First-principles data

LDA run on Y3Cu2Al (space group P4/mmm), (110) surface, 7.3 Å film (remark: doubtful: it includes the strain energy of another functional's geometry) finished: surface energy σ = 1.3 J m⁻²
r²SCAN run on Mn3Sn2 (space group Pnma, No. 62), (001) surface plane, Sn-terminated, with Mn beneath finished: surface energy σ = 0.9 J m⁻²
r²SCAN run on calcite LuBO3 (space group R-3c, No. 167), (10-17) surface plane finished: surface energy σ = 1.2 J m⁻²
r²SCAN run on Sr2Pd (space group Pnma), (001) surface, ending in Sr over Pd, Sr and Sr finished: surface energy σ = 0.4 J m⁻²